First-principles data

crystal & symmetry & method & remark & ΔE$_{mix}$ vs. Pm$\bar{3}$m Sr$_3$NSb and Pm$\bar{3}$m Mg$_3$NSb [meV per atom] \\
\hline
MgNSbSr$_2$ & P4/mmm, tetragonal & HSE06 & doubtful: it includes the strain energy of another functional's geometry & 34.37 \\